DFT results

Formula, Symmetry, Case, Method, Remark, Result
C13H11ClCuN3, No. 36, "selenium at the chlorine position (Se_Cl), reservoirs: phases into which the host would decompose", r2SCAN+rVV10 with HSE06 band edges, further charges may be stable, ΔEf(q = 0) with the Fermi energy at the VBM 0.01 eV; ΔEf(q = -1) with the Fermi energy at the VBM 1.77 eV
CsCdAsSe3, No. 14, "fluorine at the selenium position (F_Se), Wyck. 4e, frac. coords 0.21 0.11 0.47, defect's lowest-energy growth limit", r2SCAN+rVV10 with HSE06 band edges, further charges may be stable, ΔEf(q = +1) with the Fermi energy at the VBM 0.03 eV; ΔEf(q = 0) with the Fermi energy at the VBM 1.58 eV; ΔEf(q = -1) with the Fermi energy at the VBM 3.09 eV